DFT results

According to vdW-DF-C09, anti-Ruddlesden–Popper Bi2Ca4O has a unit-cell volume (Z = 2) of 358.6 Å³.

According to PBEsol, Ga2BaSi2 (space group Cmcm) has a unit-cell volume of 445.0 Å³ and a number of formula units Z of 4.

According to SevenNet-l3i5 (machine-learned potential), CdAgO2 (space group R-3m) has a unit-cell volume (hexagonal axes) of 162.5 Å³ and a number of atoms in the cell of 12.

According to PET-OMAD-S (machine-learned potential), AlGaPSb (space group P3m1) has a unit-cell volume of 97.60 Å³ and a number of formula units Z of 1.

At the PBEsol level, Be6ZnS2Se5 (space group R3m) shows a unit-cell volume (hexagonal axes, Z = 3) of 706.6 Å³.

At the r2SCAN level, TaNb14Mo (space group P4/mmm) shows a unit-cell volume of 285.8 Å³ and a number of formula units Z of 1.

At the WC level, YPtIn (space group P-62m) shows a unit-cell volume of 191.8 Å³ and a number of atoms in the cell of 9.

At the r2SCAN level, V2ZrN (space group P4/nmm) shows a unit-cell volume (Z = 2) of 106.2 Å³.

According to PET-OMAD-S (machine-learned potential), CdHf2C (space group R3m) has a unit-cell volume (hexagonal axes, 12 atoms) of 205.9 Å³.

According to MACE-MPA-0 (machine-learned potential), Mo7TaN8 (space group P3m1) has a unit-cell volume of 162.1 Å³ and a number of formula units Z of 1.

According to r2SCAN, IrTlKF6 (space group P-31c) has a unit-cell volume (18 atoms) of 330.1 Å³.

According to PBEsol, ZnGeN2 (space group P21/c) has a unit-cell volume of 191.9 Å³, a number of formula units Z of 4 and a volume per atom of 11.99 Å³.

According to revPBE, rock-salt NbN has a unit-cell volume (Z = 4) of 87.29 Å³.

According to SevenNet-l3i5 (machine-learned potential), ZrMgO3 (space group Amm2) has a unit-cell volume of 147.7 Å³, a number of atoms in the cell of 10 and a volume per atom of 14.77 Å³.

At the PET-OMat-S (machine-learned potential) level, SnZnCu2S2Se2 (space group P1) shows a unit-cell volume (8 atoms) of 176.2 Å³.

At the r2SCAN level, Be2CaN2 (space group I4/mcm) shows a unit-cell volume (20 atoms) of 209.6 Å³.

At the MACE-MPA-0 (machine-learned potential) level, SnSi4Ge5 (space group R3m) shows a unit-cell volume (hexagonal axes) of 693.3 Å³ and a number of formula units Z of 3.

According to r2SCAN, ScTi3C4 (space group R-3m) has a unit-cell volume (hexagonal axes) of 257.0 Å³ and a number of formula units Z of 3.

At the r2SCAN level, half-Heusler PtScSb shows a unit-cell volume of 256.3 Å³ and a number of formula units Z of 4.

At the PBEsol level, Y2AsBr3 (space group P4/mmm) shows a unit-cell volume (Z = 1) of 177.7 Å³.

At the r2SCAN level, KAsTeO6 (space group P312) shows a unit-cell volume of 131.8 Å³, a number of atoms in the cell of 9 and a volume per atom of 14.65 Å³.

According to PBE+D3(BJ), ReMoSe4 (space group P-6m2) has a unit-cell volume of 115.8 Å³ and a number of formula units Z of 1.

At the PET-MAD-S 1.6 (machine-learned potential) level, In2Pd6B (space group Fm-3m) shows a unit-cell volume (Z = 4) of 544.8 Å³.

According to PET-MAD-S 1.6 (machine-learned potential), TlAlP2 (space group I-42d) has a unit-cell volume (16 atoms) of 379.1 Å³.

At the r2SCAN level, Ti2AgAl3 (space group R-3m) shows a unit-cell volume (hexagonal axes) of 292.5 Å³ and a number of formula units Z of 3.

According to r2SCAN, Pd8Os (space group I4/mmm) has a unit-cell volume of 267.3 Å³ and a number of formula units Z of 2.

At the PBEsol level, ordered Ge0.75Si0.25O2 (space group Cmmm) shows a unit-cell volume (24 atoms) of 216.3 Å³ and a volume per atom of 9.012 Å³.

According to r2SCAN, CrMoTaC (space group P4/nmm) has a unit-cell volume (80 atoms) of 1047 Å³ and a volume per atom of 13.09 Å³.

At the PBE level, NbTaSi (space group P4/mbm) shows a unit-cell volume (Z = 4) of 196.0 Å³.

At the r2SCAN level, La2Mn4Al3GaC2 (space group I4mm) shows a unit-cell volume of 391.7 Å³ and a number of formula units Z of 2.

According to r2SCAN+U, VAgF7 (space group P-1) has a unit-cell volume of 269.8 Å³, a number of formula units Z of 2 and a volume per atom of 14.99 Å³.

According to PBE+D3(BJ), Pd3P2S8 (space group P-3m1) has a unit-cell volume of 290.3 Å³ and a number of formula units Z of 1.